With DFT (r2SCAN), we obtain for the random-alloy phase of Mg0.5Zn0.5GeO3 in R-3, rhombohedral a ⟨dNN(Zn–O)⟩ of 2.14 angstrom and a ⟨dNN(Mg–O)⟩ of 2.10 angstrom.

Calculations on a random alloy of Sr2V0.5Ti0.5O4 in I4/mmm with r2SCAN+U yield a ⟨dNN(V–O)⟩ of 1.94 angstrom and a ⟨dNN(Ti–O)⟩ of 1.96 angstrom.

With DFT (r2SCAN), we obtain for a random alloy of Al0.25Ga0.75N in P63mc a ⟨dNN(Al–N)⟩ of 1.90 angstrom and a ⟨dNN(Ga–N)⟩ of 1.95 angstrom.

Calculations on the random-alloy phase of LaIn0.5Y0.5O3 in Pnma, orthorhombic with DFT (r2SCAN) yield a ⟨dNN(Y–O)⟩ of 2.25 angstrom and a ⟨dNN(In–O)⟩ of 2.19 angstrom.

Calculations on the random-alloy phase of MoTe0.233Se1.767 in P6_3/mmc, hexagonal with r2SCAN+rVV10 yield a ⟨dNN(Mo–Se)⟩ of 2.53 angstrom and a ⟨dNN(Mo–Te)⟩ of 2.70 angstrom.

Calculations on a random alloy of InAs0.244Sb0.756 in F-43m with r2SCAN+rVV10 yield a ⟨dNN(In–As)⟩ of 2.67 angstrom and a ⟨dNN(In–Sb)⟩ of 2.81 angstrom.

Calculations on the random-alloy phase of Zr0.75Ti0.25Si2 in Cmcm, orthorhombic with DFT (r2SCAN) yield a ⟨dNN(Ti–Si)⟩ of 2.74 angstrom and a ⟨dNN(Zr–Si)⟩ of 2.79 angstrom.

Calculations on the random-alloy phase of Ru0.05Mo0.95S2 in R3m, rhombohedral with r2SCAN+rVV10 yield a ⟨dNN(Mo–S)⟩ of 2.40 angstrom and a ⟨dNN(Ru–S)⟩ of 2.37 angstrom.